Computed values

PBEsol+DMFT predicts that ScNbSi in P4/nmm, No. 129 has an electronic specific-heat coefficient γ of 9.522 mJ/(mol K²).

PBEsol+DMFT gives SrTiNiAs2 in I-4m2 (on the lattice of SrVNiAs2) an electronic specific-heat coefficient γ of 1.785 mJ/(mol K²).

PBEsol+DMFT gives RuNi₆Zn in P4/mmm, No. 123 an electronic specific-heat coefficient γ of 36.840 mJ/(mol K²).

PBEsol+DMFT gives Ti₂PtAl₃ in Cmmm, No. 65 (strained +4.5% in shear between [100] and [010]) an electronic specific-heat coefficient γ of 12.936 mJ/(mol K²).

PBEsol+DMFT predicts that TiRe3S4Se4 in P3m1 has an electronic specific-heat coefficient γ of 26.00 mJ/(mol K²).

PBEsol+DMFT gives TiW₂ in Fd3̄m, No. 227 an electronic specific-heat coefficient γ of 3.237 mJ/(mol K²).

PBEsol+DMFT gives TiNi₂Pd in P4/mmm, No. 123 an electronic specific-heat coefficient γ of 3.648 mJ/(mol K²).

PBEsol+DMFT gives TiAl3-type NbGa₃ an electronic specific-heat coefficient γ of 1.820 mJ/(mol K²).

PBEsol+DMFT predicts that TiAuZn4 in P6/mmm (on the lattice of ZrAuZn4) has an electronic specific-heat coefficient γ of 9.996 mJ/(mol K²).

PBEsol+DMFT predicts that Ti₄N₂AsSb in P6̄m2, No. 187 has an electronic specific-heat coefficient γ of 12.824 mJ/(mol K²).

PBEsol+DMFT predicts that NbAu2 in P6/mmm (+3% biaxial strain in the (0001) plane) has an electronic specific-heat coefficient γ of 2.247 mJ/(mol K²).

PBEsol+DMFT gives ScNiNS in P4/mmm, No. 123 an electronic specific-heat coefficient γ of 4.728 mJ/(mol K²).

PBEsol+DMFT gives Mo₇Co in R3̄m, No. 166 (remark: not the ground state) an electronic specific-heat coefficient γ of 74.120 mJ/(mol K²).

PBEsol+DMFT predicts that a (110) slab of HfZrRuCo in F4̄3m, No. 216 (4.5 Å thick film) has an electronic specific-heat coefficient γ of 10.268 mJ/(mol K²).

PBEsol+DMFT gives Cr2Co3Ir3 in Fmmm an electronic specific-heat coefficient γ of 43.384 mJ/(mol K²).

PBEsol+DMFT gives PdNi₂AuIn₆ in Pm, No. 6 an electronic specific-heat coefficient γ of 6.69 mJ/(mol K²).

PBEsol+DMFT gives TiTaMo₅ in Fmm2, No. 42 an electronic specific-heat coefficient γ of 15.918 mJ/(mol K²).

PBEsol+DMFT gives Hf₃NbAg₄Ge₈ in I4mm, No. 107 an electronic specific-heat coefficient γ of 10.75 mJ/(mol K²).

PBEsol+DMFT predicts that a (100) slab of LaFeSi₂ in Cmcm, No. 63 (4.1 Å thick film) has an electronic specific-heat coefficient γ of 10.484 mJ/(mol K²).

PBEsol+DMFT gives Ti₃Sn in Pm3̄m, No. 221 an electronic specific-heat coefficient γ of 18.356 mJ/(mol K²).

PBEsol+DMFT predicts that BaPbTaNbO6 in I4/mmm has an electronic specific-heat coefficient γ of 11.44 mJ/(mol K²).

PBEsol+DMFT gives Co₂AlGe in P4/mmm, No. 123 an electronic specific-heat coefficient γ of 23.600 mJ/(mol K²).

PBEsol+DMFT gives a (001) film of NiCu (with a thickness of about 12 Å) an electronic specific-heat coefficient γ of 32.00 mJ/(mol K²).

PBEsol+DMFT predicts that CaNiSiGe2 in I4mm has an electronic specific-heat coefficient γ of 4.110 mJ/(mol K²).

PBEsol+DMFT predicts that Y₃NiCd₂ in P3̄m1, No. 164 has an electronic specific-heat coefficient γ of 10.230 mJ/(mol K²).

PBEsol+DMFT predicts that CrCo₃S₄ in P4̄3m, No. 215 has an electronic specific-heat coefficient γ of 21.656 mJ/(mol K²).

PBEsol+DMFT predicts that Ti₅W₄Al in P4/mmm, No. 123 has an electronic specific-heat coefficient γ of 33.34 mJ/(mol K²).

PBEsol+DMFT predicts that Ti₂Mn₂Co₂AlGe in P4̄m2, No. 115 (keeping the Ti₂Mn₂Ir₂AlGe lattice) has an electronic specific-heat coefficient γ of 63.232 mJ/(mol K²).

PBEsol+DMFT gives Pt₂PdAl in Fmmm, No. 69 an electronic specific-heat coefficient γ of 5.108 mJ/(mol K²).

PBEsol+DMFT gives Ti₂S in P6₃/mmc, No. 194 an electronic specific-heat coefficient γ of 5.403 mJ/(mol K²).

PBEsol+DMFT predicts that VRh in P4/mmm (+2.25% shear strain between [110] and [001]) has an electronic specific-heat coefficient γ of 7.246 mJ/(mol K²).

PBEsol+DMFT gives Ta₃Ru in P4/mmm, No. 123 an electronic specific-heat coefficient γ of 3.732 mJ/(mol K²).